DFT results

Task: estimate the r2SCAN+rVV10 shifted to the HSE06 gap result for MnMg2BaSe4 in #63.
Answer: zero-frequency electronic refractive index 2.41, ion-clamped dielectric constant 5.81, refractive index at a wavelength of 589 nm 2.56, static electronic birefringence 0.026, birefringence at a wavelength of 589 nm 0.035 and energy at which direct absorption first reaches 1 per micrometre 3.06 eV

Task: estimate the r2SCAN+rVV10 result for C13H17N3O4 in #2.
Answer: hull distance 185 meV atom⁻¹, energy of cohesion 4.76 eV per atom and volumetric mass density 1.43 g/cm³

Q: What does r2SCAN meta-GGA give for Sn4GaPd3Ba2 in #115?
A: The magnitude of the Ga quadrupole coupling constant is 20.2 MHz and the highest pure quadrupole resonance frequency of gallium is 10.1 MHz.

Q: What does r2SCAN meta-GGA give for Sr3SiO5 in #130?
A: The centre wavenumber of the strongest Raman band is 845 cm⁻¹, the area % of the strongest Raman peak is 28, the scattering efficiency per unit path length and solid angle of the strongest Raman peak is 33 ×10⁻⁹ per cm per sr, the Raman efficiency (total) is 120 ×10⁻⁹ per cm per sr and the average electronic permittivity εel is 3.21.

Task: estimate the r2SCAN meta-GGA result for NiRh2Pt6 in C2/m.
Answer: average partial charge on nickel by Bader partitioning 0.55 e, average partial charge on rhodium by Bader partitioning 0.22 e and average partial charge on platinum by Bader partitioning -0.17 e

Q: What does r2SCAN meta-GGA give for Al2RhHf in #63?
A: The electric field gradient (EFG) Vzz at aluminum nuclei is 1.67 ×10²¹ V/m², the η of the EFG at Al is 0.12, the magnitude of the Al quadrupole coupling constant is 5.91 MHz and the highest pure quadrupole resonance frequency of aluminum is 1.77 MHz.

Task: estimate the HSE06 hybrid DFT result for Sr on Hf's site next to Ti on Hf's site in monoclinic HfO2 in P21/c (remark: the host may rearrange around Sr_Hf–Ti_Hf(0); the host may rearrange around Sr_Hf(0)).
Answer: binding energy for neutral defects (positive = bound) 0.85 eV

Task: estimate the r2SCAN+rVV10 result for C10H14B2Cl4N2O4Pd in #2.
Answer: hull distance 197 meV atom⁻¹, energy of cohesion 4.71 eV per atom and volumetric mass density 2.02 g/cm³

Task: estimate the r2SCAN meta-GGA result for Pd3Sr2Sb in #166.
Answer: V/N 21.9 A^3/atom

Task: estimate the HSE06 hybrid DFT result for Cs2RbCrO4 in C2.
Answer: size of the largest magnetic moment inside any chromium atomic sphere 0.78 Bohr magnetons

Q: What does r2SCAN meta-GGA give for the zinc-germanium pair (Zn_Al–Ge_Al) in AlN?
A: The binding energy for Ge_Al• + Zn_Al× → (Ge_Al–Zn_Al)• (positive = bound) is 0.11 eV, the binding energy for Ge_Al• + Zn_Al′ → (Ge_Al–Zn_Al)× (positive = bound) is 0.60 eV and the binding energy for Ge_Al′ + Zn_Al′ → (Ge_Al–Zn_Al)′′ (positive = bound) is -0.26 eV.

Task: estimate the r2SCAN meta-GGA result for Cr3Ba2As2O2 in #139.
Answer: d ln μ/d ln V of the magnetic moment μ 0.36 and K 70.5 GPa

Task: estimate the r2SCAN with HSE06 band edges result for substitutional antimony on the tellurium site (Sb_Te) in ScTeO3F in #52 (optimal growth conditions for forming the defect).
Answer: defect formation energy at the valence band maximum (q = +1) 0.06 eV, defect formation energy at the valence band maximum (q = 0) 1.32 eV and defect formation energy at the valence band maximum (q = -1) 3.09 eV

Task: estimate the r2SCAN meta-GGA result for Ba3SrSn2 in Ibam (at 300 K).
Answer: cubic-to-harmonic force ratio in percent at classical thermal displacements 20, percent 4-phonon contribution to τ⁻¹ of heat-carrying phonons 18 and off-diagonal contribution to lattice thermal conductivity in percent 17

Q: What does r2SCAN meta-GGA give for CdCa4SrS6 in #12?
A: The V/N is 23.4 A^3/atom.

Task: estimate the r2SCAN meta-GGA result for CaHfIrO6 in P-31c.
Answer: hull distance 69 meV atom⁻¹, energy of cohesion 5.92 eV per atom, volumetric mass density 7.01 g/cm³ and DFT+SOC formation energy -2.305 eV per atom